## Ag3In(PO4)2 (space group C2/m), holes
r²SCAN + spin-orbit coupling results
largest ratio of power factor to scattering time at 300 K: 11 ×10¹⁰ W/(m K² s)
largest ratio of power factor to scattering time at 600 K: 12 ×10¹⁰ W/(m K² s)
largest ratio of power factor to scattering time at 900 K: 10 ×10¹⁰ W/(m K² s)

## MnO7P2Ra (space group P-1, triclinic)
r²SCAN+U results
atomic volume: 13.9 Å3/atom

## NiS (11-20)/Y2SiO5 (20-1) interface
r²SCAN+rVV10 with HSE06 band edges results
remark: this method failed a lab check: a barrier's change between two metals on one substrate
n-type barrier height: 3.70 eV
p-type barrier height: 2.86 eV

## Au4MnPd15 (space group P4/mmm, tetragonal)
r2SCAN results
maximum ρλ over the transport axes: 10.7 ×10⁻¹⁶ Ω m²
transport spin polarisation: 28 %

## PtS6VZr (space group P3m1, trigonal), cell parameters taken from HfZrPtS6
PBEsol+DMFT results
maximum dynamically screened moment of a d shell in the paramagnetic state: 1.256 Bohr magnetons
highest instantaneous on-site magnetic moment of the d electrons: 2.020 Bohr magnetons
quasiparticle mass enhancement factor m*/mb: 2.206

## KBiS2 (potassium bismuth sulfide) (space group R-3m, rhombohedral), K_i defect
HSE06 results
(+1/0) level relative to the valence band maximum: 2.14 eV
donor ionization energy (+1/0): 0.00 eV

## SeTe (space group P1, triclinic), evaluated at temperature T = 600 K
r²SCAN+rVV10 results
phonon frequency below which 50% of the heat is carried: 29 cm-1
phonon frequency below which 90% of the heat is carried: 54 cm-1

## Bi2SbSr4 (space group I-42d, tetragonal)
r²SCAN+rVV10 results
plasma frequency ωp: 1.72 eV
r.m.s. Fermi speed: 2.21 ×10⁵ m/s
figure of merit ρ0λ: 41.7 ×10⁻¹⁶ Ω m²
minimum plasma energy ħω_p: 1.67 eV
maximum plasma frequency: 1.75 eV
resistivity scaling figure of merit ρλ for the best axis: 40.3 ×10⁻¹⁶ Ω m²